Compound, Space group, Functional, Result
IrAuB, Fddd, r2SCAN meta-GGA, average Bader volume of Ir 16.1 Å^3; average Bader volume of Au 17.3 Å^3; average Bader volume of B 6.4 Å^3
CH7F5N4Zr, Pnma, r²SCAN+rVV10, average Bader volume of Zr 9.5 Å^3; average Bader volume of C 4.4 Å^3; average Bader volume of N 15.7 Å^3; average Bader volume of H 3.0 Å^3; average Bader volume of F 15.2 Å^3
Ca3NiAg, P2_1/m, r2SCAN meta-GGA, average Bader volume of Ca 17.5 Å^3; average Bader volume of Ni 30.2 Å^3; average Bader volume of Ag 51.8 Å^3
SrPd2Al10, Cmcm, r2SCAN meta-GGA, average Bader volume of Sr 17.6 Å^3; average Bader volume of Pd 28.1 Å^3; average Bader volume of Al 14.8 Å^3
Ca2HfNbN4, P2/m, r2SCAN meta-GGA, average Bader volume of Ca 11.3 Å^3; average Bader volume of Hf 10.7 Å^3; average Bader volume of Nb 10.9 Å^3; average Bader volume of N 13.9 Å^3
C14H14CdO8, P-1, r²SCAN+rVV10, average Bader volume of Cd 15.0 Å^3; average Bader volume of H 4.9 Å^3; average Bader volume of C 9.0 Å^3; average Bader volume of O 15.7 Å^3
La12In3Bi, P4/mmm, r2SCAN meta-GGA, average Bader volume of La 29.9 Å^3; average Bader volume of In 41.2 Å^3; average Bader volume of Bi 42.6 Å^3
CaMgAu2Ga2, P-3m1, r2SCAN meta-GGA, average Bader volume of Ca 14.4 Å^3; average Bader volume of Mg 6.0 Å^3; average Bader volume of Au 30.4 Å^3; average Bader volume of Ga 19.5 Å^3
Ta6Co16Si7 G phase, -, r2SCAN meta-GGA, average Bader volume of Ta 14.1 Å^3; average Bader volume of Co 11.4 Å^3; average Bader volume of Si 10.9 Å^3
Na3CePu3S8, R-3m, r²SCAN+rVV10, average Bader volume of Na 9.4 Å^3; average Bader volume of Ce 18.3 Å^3; average Bader volume of Pu 20.4 Å^3; average Bader volume of S 32.9 Å^3
Cs2PaI2Cl4, I4/mmm, r²SCAN+rVV10, average Bader volume of Cs 40.2 Å^3; average Bader volume of Pa 20.1 Å^3; average Bader volume of I 49.5 Å^3; average Bader volume of Cl 35.0 Å^3
Ba6InI5, C2/m, r²SCAN+rVV10, average Bader volume of Ba 32.5 Å^3; average Bader volume of In 63.0 Å^3; average Bader volume of I 52.9 Å^3
Ti3Rh2Pd2, C2/m, r2SCAN meta-GGA, average Bader volume of Ti 9.7 Å^3; average Bader volume of Rh 19.2 Å^3; average Bader volume of Pd 18.7 Å^3
Na2Cu2TeO6, C2/m, r²SCAN+U, average Bader volume of Na 8.2 Å^3; average Bader volume of Cu 10.2 Å^3; average Bader volume of Te 8.6 Å^3; average Bader volume of O 14.7 Å^3
NiAl2, I4/mcm, r2SCAN meta-GGA, average Bader volume of Ni 22.2 Å^3; average Bader volume of Al 9.3 Å^3
Sr3Pd4Al7, C2/m, r2SCAN meta-GGA, average Bader volume of Sr 19.9 Å^3; average Bader volume of Pd 32.1 Å^3; average Bader volume of Al 15.5 Å^3
YMgCuGa, F-43m, r2SCAN meta-GGA, average Bader volume of Y 15.9 Å^3; average Bader volume of Mg 6.5 Å^3; average Bader volume of Cu 24.3 Å^3; average Bader volume of Ga 29.3 Å^3
Cs3NaBe2Cl8, P-3m1, r²SCAN+rVV10, average Bader volume of Cs 37.3 Å^3; average Bader volume of Na 8.9 Å^3; average Bader volume of Be 1.8 Å^3; average Bader volume of Cl 33.7 Å^3
MgZr4Zn5, P4/mmm, r2SCAN meta-GGA, average Bader volume of Mg 6.4 Å^3; average Bader volume of Zr 16.9 Å^3; average Bader volume of Zn 21.6 Å^3
BaPd3Ga2, P6/mmm, r2SCAN meta-GGA, average Bader volume of Ba 24.5 Å^3; average Bader volume of Pd 20.5 Å^3; average Bader volume of Ga 14.8 Å^3
KPuO2(CO3), P6_3/mmc, r²SCAN+U, average Bader volume of K 18.9 Å^3; average Bader volume of Pu 15.4 Å^3; average Bader volume of C 3.0 Å^3; average Bader volume of O 14.9 Å^3
C18H18SiSn, P-1, r²SCAN+rVV10, average Bader volume of Sn 21.6 Å^3; average Bader volume of Si 12.1 Å^3; average Bader volume of C 11.9 Å^3; average Bader volume of H 7.9 Å^3
Rb2CaTa2O7, I4/mmm, r2SCAN meta-GGA, average Bader volume of Rb 24.2 Å^3; average Bader volume of Ca 12.4 Å^3; average Bader volume of Ta 8.9 Å^3; average Bader volume of O 14.2 Å^3
BaLaON, Pmc21, r2SCAN meta-GGA, average Bader volume of Ba 28.8 Å^3; average Bader volume of La 24.0 Å^3; average Bader volume of O 19.2 Å^3; average Bader volume of N 22.0 Å^3
C10H13Cl2N3O4, P-1, r²SCAN+rVV10, average Bader volume of C 8.4 Å^3; average Bader volume of H 3.8 Å^3; average Bader volume of O 17.4 Å^3; average Bader volume of N 14.2 Å^3; average Bader volume of Cl 29.3 Å^3
Au2MnAl, P4/mmm, r2SCAN meta-GGA, average Bader volume of Au 22.8 Å^3; average Bader volume of Mn 11.0 Å^3; average Bader volume of Al 7.8 Å^3
Au4In3Ge, Pmm2, r2SCAN meta-GGA, average Bader volume of Au 22.9 Å^3; average Bader volume of In 18.2 Å^3; average Bader volume of Ge 17.8 Å^3
Ni5ZnB2, Immm, r2SCAN meta-GGA, average Bader volume of Ni 10.6 Å^3; average Bader volume of Zn 11.9 Å^3; average Bader volume of B 7.2 Å^3
Sc2Ir5GeB2, P4/mbm, r2SCAN meta-GGA, average Bader volume of Sc 9.3 Å^3; average Bader volume of Ir 17.9 Å^3; average Bader volume of Ge 12.3 Å^3; average Bader volume of B 6.8 Å^3
MnRhAl2, P4/mmm, r2SCAN meta-GGA, average Bader volume of Mn 14.9 Å^3; average Bader volume of Rh 24.1 Å^3; average Bader volume of Al 7.6 Å^3
As2TeSe2, R-3m, r²SCAN+rVV10, average Bader volume of As 18.7 Å^3; average Bader volume of Te 28.6 Å^3; average Bader volume of Se 28.7 Å^3
TiNbAu6, C2/m, r2SCAN meta-GGA, average Bader volume of Ti 10.2 Å^3; average Bader volume of Nb 13.4 Å^3; average Bader volume of Au 19.0 Å^3